Simulation summary

- GaAs0.0625P0.875Sb0.0625/AlAs0.1875P0.8125 on GaP(001): HSE06 with spin–orbit coupling electron barrier from the first layer into the second -0.561 eV, hole barrier from the first layer into the second 0.743 eV, theoretical first layer's gap 1.847 eV, theoretical second layer's gap 2.029 eV
- CdS0.8125Te0.1875/CdS heterojunction (substrate: CdS0.8125Te0.1875(001)): HSE06 with spin–orbit coupling electron barrier from the first layer into the second -0.0266 eV, hole barrier from the first layer into the second 0.491 eV, theoretical first layer's gap 1.53 eV, theoretical second layer's gap 2.00 eV
- Al0.8125Ga0.1875As0.6875Sb0.3125/In0.75Ga0.25P0.875Sb0.125 on InP(001): HSE06 with spin–orbit coupling electron barrier from the first layer into the second -0.561 eV, hole barrier from the first layer into the second 0.097 eV, theoretical first layer's gap 1.523 eV, theoretical second layer's gap 1.059 eV
- In0.75Ga0.25As/In0.25Al0.75P0.25Sb0.75 on GaSb(001): HSE06 with spin–orbit coupling electron barrier from the first layer into the second 1.256 eV, hole barrier from the first layer into the second -0.092 eV, theoretical first layer's gap 0.194 eV, theoretical second layer's gap 1.357 eV
- CaHfO3/PbHf0.25Sn0.75O3 heterojunction (substrate: PbHf0.25Sn0.75O3(001)): a dielectric-dependent hybrid with spin–orbit coupling (remark: this method failed a lab check: barrier for electrons) electron barrier from the first layer into the second -1.808 eV
- GaN/In0.125Ga0.875N heterojunction (substrate: In0.125Ga0.875N(0001)): HSE06 with spin–orbit coupling electron barrier from the first layer into the second -0.291 eV, theoretical first layer's gap 3.04 eV, theoretical second layer's gap 2.69 eV
- Al0.125Ga0.875Sb/Al0.375Ga0.625Sb heterojunction (substrate: GaSb(001)): HSE06 with spin–orbit coupling electron barrier from the first layer into the second 0.236 eV, hole barrier from the first layer into the second 0.106 eV, theoretical first layer's gap 0.716 eV, theoretical second layer's gap 1.058 eV
- Si0.25Ge0.75/Ge heterojunction (substrate: Si0.625Ge0.375(110)): HSE06 with spin–orbit coupling electron barrier from the first layer into the second 0.023 eV, hole barrier from the first layer into the second -0.266 eV, theoretical first layer's gap 0.736 eV, theoretical second layer's gap 0.493 eV
- InAs0.1875P0.8125/In0.75Ga0.25As heterojunction (substrate: InP(001)): HSE06 with spin–orbit coupling electron barrier from the first layer into the second -0.339 eV, hole barrier from the first layer into the second -0.379 eV, theoretical first layer's gap 1.166 eV, theoretical second layer's gap 0.448 eV
- In0.5Ga0.5As/InAs0.25P0.75 on InP(110): HSE06 with spin–orbit coupling electron barrier from the first layer into the second 0.210 eV, hole barrier from the first layer into the second 0.260 eV, theoretical first layer's gap 0.644 eV, theoretical second layer's gap 1.11 eV
- In0.4375Al0.5625As0.375Sb0.625/GaAs0.3125Sb0.6875 heterojunction (substrate: GaSb(110)): HSE06 with spin–orbit coupling electron barrier from the first layer into the second -0.571 eV, hole barrier from the first layer into the second -0.332 eV, theoretical first layer's gap 1.083 eV, theoretical second layer's gap 0.179 eV
- CdTe/Zn0.125Cd0.875Te heterojunction (substrate: CdTe(001)): HSE06 with spin–orbit coupling electron barrier from the first layer into the second 0.0344 eV, hole barrier from the first layer into the second -0.0307 eV, theoretical first layer's gap 1.27 eV, theoretical second layer's gap 1.27 eV
- ZnO/Cd0.125Zn0.875O heterojunction (substrate: ZnO(0001)): HSE06 with spin–orbit coupling electron barrier from the first layer into the second -0.299 eV, theoretical first layer's gap 2.472 eV, theoretical second layer's gap 2.120 eV
- Si0.15625Ge0.84375/Si0.9375Ge0.0625 heterojunction (substrate: Si0.90625Sn0.09375(001)): HSE06 with spin–orbit coupling electron barrier from the first layer into the second -0.563 eV, hole barrier from the first layer into the second 0.609 eV, theoretical first layer's gap 0.781 eV, theoretical second layer's gap 0.828 eV
- MgS0.875Te0.125/Zn0.0625Cd0.9375S heterojunction (substrate: GaAs(001)): HSE06 with spin–orbit coupling electron barrier from the first layer into the second -1.36 eV, hole barrier from the first layer into the second 0.0563 eV, theoretical first layer's gap 3.40 eV, theoretical second layer's gap 2.10 eV
- CdS/Hg0.625Cd0.375S heterojunction (substrate: InP(110)): HSE06 with spin–orbit coupling electron barrier from the first layer into the second -0.718 eV, hole barrier from the first layer into the second -0.444 eV, theoretical first layer's gap 2.087 eV, theoretical second layer's gap 0.924 eV
- GaP0.375Sb0.625/InAs0.25P0.75 on InP(110): HSE06 with spin–orbit coupling electron barrier from the first layer into the second -0.474 eV, hole barrier from the first layer into the second 0.648 eV, theoretical first layer's gap 0.940 eV, theoretical second layer's gap 1.114 eV
- β-Al0.25Ga1.75O3/β-AlGaO3 heterojunction (substrate: β-Ga2O3(−201)): a dielectric-dependent hybrid with spin–orbit coupling electron barrier from the first layer into the second 0.660 eV, theoretical first layer's gap 5.247 eV, theoretical second layer's gap 6.054 eV
- Hg0.125Mg0.875S/Zn0.4375Cd0.5625S heterojunction (substrate: GaAs(110)): HSE06 with spin–orbit coupling electron barrier from the first layer into the second -0.419 eV, hole barrier from the first layer into the second -0.500 eV, theoretical first layer's gap 3.422 eV, theoretical second layer's gap 2.503 eV
- Al0.875Ga0.125Sb/Al0.625Ga0.375Sb on Al0.625Ga0.375Sb(001): HSE06 with spin–orbit coupling electron barrier from the first layer into the second -0.027 eV, hole barrier from the first layer into the second -0.111 eV, theoretical first layer's gap 1.448 eV, theoretical second layer's gap 1.310 eV
- β-In0.25Ga1.75O3/β-AlIn0.25Ga0.75O3 on β-In0.25Ga1.75O3(001): a dielectric-dependent hybrid with spin–orbit coupling electron barrier from the first layer into the second 0.656 eV, theoretical first layer's gap 4.74 eV, theoretical second layer's gap 5.54 eV
- In0.6875Ga0.3125As/In0.1875Al0.8125As heterojunction (substrate: In0.5Al0.5As(001)): HSE06 with spin–orbit coupling electron barrier from the first layer into the second 0.881 eV, hole barrier from the first layer into the second 0.407 eV, theoretical first layer's gap 0.479 eV, theoretical second layer's gap 1.77 eV
- In0.1875Al0.5Ga0.3125As/In0.375Ga0.625As0.8125Sb0.1875 on InP(001): HSE06 with spin–orbit coupling electron barrier from the first layer into the second -0.496 eV, hole barrier from the first layer into the second -0.390 eV, theoretical first layer's gap 1.39 eV, theoretical second layer's gap 0.505 eV
- In0.1875Al0.0625Ga0.75As/In0.0625Al0.3125Ga0.625As heterojunction (substrate: GaAs(001)): HSE06 with spin–orbit coupling electron barrier from the first layer into the second 0.326 eV, hole barrier from the first layer into the second 0.198 eV, theoretical first layer's gap 1.12 eV, theoretical second layer's gap 1.65 eV